NiO8P2SrZn (P-1) was studied in r2SCAN+U, where its unit cell volume equals 306.3 Å³, its number of formula units Z equals 2 and its volume per atom equals 11.78 Å³.

Within PBEsol, HfK2O6Ta (I4/mmm) is found to have a unit-cell volume of 267.5 Å³ and a number of formula units Z of 2.

Within PBEsol, ordered Mg0.5Hg0.25Zn0.25S (P4mm) is found to have a unit cell volume of 143.8 Å³, a number of atoms in the cell of 8 and a volume per atom of 17.98 Å³.

Within HSE06, SrCaOsH6 (F-43m) is found to have a unit cell volume (Z = 4) of 409.8 Å³ and a volume per atom of 11.38 Å³.

AlGa2InP4 (Cm) was studied in PBE, where its volume of the conventional unit cell equals 354.9 Å³ and its number of formula units Z equals 2.

Cs5CuSb2 (R-3m) was studied in PET-MAD-S 1.6 (machine-learned potential), where its unit cell volume (hexagonal axes, 24 atoms) equals 1048 Å³.

Within r2SCAN, CCoLu (P42/mmc) is found to have a volume of the conventional unit cell (Z = 2) of 85.62 Å³.

ordered Ta0.5Nb0.5Co2Al3 (I4/mmm) was studied in AM05, where its cell volume equals 310.2 Å³ and its number of atoms in the cell equals 24.